DFT results

W2NiCoP4 in P-3m1, neutral W vacancy (V(W)), 32-atom cell, from the pure elements by hybrid DFT (HSE06) (remark: doubtful: it includes the strain energy of another functional's geometry) -> E_form 2.8 eV
Zn2SnGeN4 in I-4, neutral Sn vacancy, Sn-rich by DFT (r2SCAN) -> E_form 6.7 eV
ordered Ta0.5Nb0.5C in P31m, neutral Nb vacancy (V(Nb)) (3-fold site), 36-atom cell, from the pure elements by r²SCAN+SOC (remark: doubtful: it includes the strain energy of another functional's geometry) -> E_form 2.6 eV
AlCuNiNb in F-43m, neutral Al-on-Nb antisite defect (Al(Nb)), 32-atom cell, from the pure elements by r²SCAN-L (remark: doubtful: it includes the strain energy of another functional's geometry) -> E_form -0.8 eV